At the r2SCAN meta-GGA level, LaHg2 [P6/mmm] shows a net spin moment (with spin-orbit coupling) of 0.23 μB per formula unit.

According to HSE06+D3, HgSiSb2 [I-42d] has a calculated band gap of 0.44 eV.

According to r2SCAN meta-GGA, Nb3Mo3B4 [Amm2] has an elastic constant (C11) of 500 GPa, an elastic constant (C12) of 165 GPa, an elastic constant (C13) of 168 GPa, an elastic constant (C22) of 521 GPa, an elastic constant (C23) of 172 GPa and an elastic constant (C33) of 516 GPa.

At the r2SCAN meta-GGA level, Ti2NbC3 [Pnma] shows a bulk modulus of 281 GPa.

At the r2SCAN with HSE06 band edges level, an Al substitutional on Zn in Cs3ZnH5 [I4/mcm] (remark: further charges may be stable) shows a unpaired electrons (charge +1) of 0.00 and a unpaired electrons (charge 0) of 1.

According to r2SCAN meta-GGA, VMn2Pd6 [Fmmm] has a mean Bader basin volume (V) of 10.4 Å³, a mean Bader basin volume (Mn) of 11.0 Å³ and a mean Bader basin volume (Pd) of 16.6 Å³.

According to DFT-LDA, LuZr3N4 [Pm-3m] has a density of 8.91 g/cm³, an energy above competing phases of 6 meV/atom and a states at Fermi level of 0.27 per eV per atom.

At the r2SCAN meta-GGA level, Mn4CoIrSi2 [P-4m2] shows a states at the Fermi level per eV per atom of its element (Mn 3d) of 0.74, a states at the Fermi level per eV per atom of its element (Co 3d) of 0.45, a states at the Fermi level per eV per atom of its element (Ir 5d) of 0.33 and a states at the Fermi level per eV per atom of its element (Si 3p) of 0.20.